Computed values

Calculations on Pd₄ZrSc₂Si₄ [Immm, No. 71] with r²SCAN yield a volume of the unit cell of 353.1 Å³, a number of atoms in the cell of 22 and a volume per atom of 16.05 Å³. With r2SCAN+U, we obtain for V₂SrO₆ [C2/c, No. 15] a volume of the unit cell of 636.1 Å³ and a number of formula units Z of 4. Calculations on trigonal Mg₃Sb₂ with r2SCAN+rVV10 yield a volume of the unit cell of 129.6 Å³, a number of formula units Z of 1 and a volume per atom of 25.92 Å³. Calculations on HgSe [P4₂/mnm, No. 136] with PBEsol+D3 yield a volume of the unit cell of 238.2 Å³, a number of formula units Z of 4 and a volume per atom of 29.78 Å³. Calculations on CdCaNaP [F4̄3m, No. 216] with PET-OMAD-S (machine-learned potential) yield a volume of the unit cell (Z = 4) of 359.6 Å³. With r²SCAN, we obtain for Cs₂SF₂Br₄ [I4/mmm, No. 139] a volume of the unit cell of 582.0 Å³ and a number of formula units Z of 2. With PET-OMat-S (machine-learned potential), we obtain for In₄Na₂I₃Cl₃ [C2, No. 5] a volume of the unit cell of 826.1 Å³ and a number of formula units Z of 2. With PBEsol, we obtain for KH [Fm3̄m, No. 225] a volume of the unit cell (8 atoms) of 173.0 Å³. With r2SCAN+rVV10, we obtain for ZrPtSe₃Te [P3m1, No. 156] a volume of the unit cell of 147.4 Å³ and a number of formula units Z of 1. Calculations on HfZr7Au8In4 [Amm2] with r²SCAN yield a volume of the unit cell of 811.2 Å³ and a number of formula units Z of 2. With r2SCAN+rVV10, we obtain for ThK₄Se₄ [C2/m, No. 12] a volume of the unit cell (Z = 2) of 655.0 Å³ and a volume per atom of 36.39 Å³. Calculations on HfGeO4 [F222] with MACE-MPA-0 (machine-learned potential) yield a volume of the unit cell of 302.7 Å³, a number of atoms in the cell of 24 and a volume per atom of 12.61 Å³. Calculations on HgIBr [Pca21] with r2SCAN+D4 yield a volume of the unit cell (12 atoms) of 440.0 Å³ and a volume per atom of 36.67 Å³. With r²SCAN, we obtain for Cu₃Cs₂Se₄ [Ibam, No. 72] a volume of the unit cell of 963.0 Å³, a number of atoms in the cell of 36 and a volume per atom of 26.75 Å³. With PET-OMat-S (machine-learned potential), we obtain for Pb5ZnS5Te [Cm] a volume of the unit cell of 688.2 Å³ and a number of formula units Z of 2. Calculations on ScPSe [Pnma] with r2SCAN+rVV10 yield a volume of the unit cell of 218.5 Å³ and a number of atoms in the cell of 12.